With DFT (LDA), we obtain for ordered Cs0.25Na0.75I [Pm-3m] an enthalpy of formation of -1.50 eV atom⁻¹.

With DFT-PBEsol, we obtain for intermetallic CoNiSn2 [P4/mmm] an enthalpy of formation of 0.03 eV atom⁻¹.